{"compound": "Hf₂GeN", "space_group": "P6₃/mmc", "method": "WC", "volume of the unit cell [Å³]": 120.2, "number of atoms in the cell": 8}
{"compound": "PbGe", "space_group": "Imm2", "method": "GGA-PBEsol", "volume of the unit cell [Å³]": 499.1, "number of formula units Z": 8}
{"compound": "eta-TiNi₃", "method": "r²SCAN", "volume of the unit cell (Z = 4) [Å³]": 182.1}
{"compound": "Zn₄SSe₃", "space_group": "R3m", "method": "Stillinger-Weber (force field)", "volume of the unit cell (hexagonal axes, 24 atoms) [Å³]": 529.8}
{"compound": "LiZnBN2", "space_group": "I-4m2", "method": "PET-OMAD-S (machine-learned potential)", "volume of the unit cell [Å³]": 119.5, "number of atoms in the cell": 10}
{"compound": "LiMgN", "space_group": "F4̄3m", "method": "WC", "volume of the unit cell [Å³]": 125.5, "number of atoms in the cell": 12, "volume per atom [Å³]": 10.46}
{"compound": "Pd₃PtCu₂Al₂", "space_group": "Fmm2", "method": "r²SCAN", "volume of the unit cell (Z = 4) [Å³]": 435.9}
{"compound": "C₁₂H₁₀I₃N₂Sb", "space_group": "P1̄", "method": "r²SCAN+rVV10", "volume of the unit cell [Å³]": 822.1, "number of atoms in the cell": 56}